Simulation summary

compound, space group, system, measured, method, remark, result
"Ta₂C (101̄0)/BAs (100) interface, lattice match 2", -, -, -, r2SCAN+rVV10, this method failed a lab check: work of separation, work of separation 3.32 J/m²
Tl₂HSBr, P2₁/m, -2% uniaxial strain along [100], -, r2SCAN, -, longest distance from Tl to its first shell of neighbours 3.684 Å
Ti2C, P-3m1, -, -, r2SCAN, -, states at the Fermi level 0.58 per eV per atom
D019 Mn₃Ge, -, -, "Mn3Ge (phase not stated): band gap 0 eV (a metal, no gap)", "PBEsol+DMFT at 600 K with a fixed double counting, paramagnetic", -, paramagnet's gap by DMFT 0.0 eV; largest instantaneous local moment along one axis by DMFT 3.22 μB; paramagnet's largest lasting local moment along one axis by DMFT 2.85 μB
barium copper nickel fluoride Ba₂Cu₂NiF₁₂, P1̄, -, -, r2SCAN+U, -, bulk over shear modulus 2.10; longitudinal sound speed 4.42 km/s; transverse sound speed 2.38 km/s; mean sound speed 2.66 km/s; Debye temperature 335 K; minimum lattice thermal conductivity 0.92 W/(m K)
SnSiSe₃, P2₁/c, native Si interstitial, -, r2SCAN+rVV10 with HSE06 band edges, further charges may be stable, transition level above valence band (+2/0) 0.87 eV; transition level below conduction band (+2/0) 1.34 eV
amorphous 80.2SiO₂-13.8P₂O₅-6Al₂O₃ (mol%), -, -, -, r2SCAN+rVV10, a learned potential made the glass; the cells have voids, electronic dielectric constant 2.20; static dielectric constant 4.14
HfTiTa2Si4, Pmmm, -, -, rMS-RPBEl, doubtful: it includes the strain energy of another functional's geometry, formation energy -0.33 eV per atom
Sr₂CoGe₂O₇, P4̄2₁m, -, -, r2SCAN+U and HSE06, -, electronic permittivity 2.98; ionic permittivity 6.11; refractive index 1.73; birefringence 0.013; reflectance below the gap 0.071; electronic polarisability 16.9 Å³ per formula unit
Sc2Zn, I4/mmm, -, -, TPSS, -, density of states within about 0.2 eV of the Fermi level 1.351 states/eV per atom; mean Fermi velocity 1.896 10⁵ m/s
cesium lead gallium fluoride CsPbGaF₆, P312, -, -, r2SCAN, -, calculated least direct gap with spin-orbit coupling 4.84 eV
Cu2CdSiSe4, Pmn21, -, -, HSE06, -, calculated band gap 1.62 eV